When MgAl2SiP4 (Cm) is calculated with QSGW with the vertex, the E_g (QSGW with vertex corrections) is 2.87 eV and the smallest direct gap in vertex-corrected quasiparticle self-consistent GW is 3.07 eV.

When ZnIn2SnAs4 (I-42m) is calculated with QSGW with the vertex, the E_g (QSGW with vertex corrections) is 0.63 eV and the smallest direct gap in vertex-corrected quasiparticle self-consistent GW is 0.63 eV.

We ran QSGW with the vertex on wurtzite SiC and found that its E_g (QSGW with vertex corrections) is 3.71 eV and its smallest direct gap in vertex-corrected quasiparticle self-consistent GW is 5.51 eV. Experimentally, it has a band gap of 3.3 eV (2H). Experimentally, SiC (cubic, F-43m) has a smallest direct gap of 6.0 eV (300 K).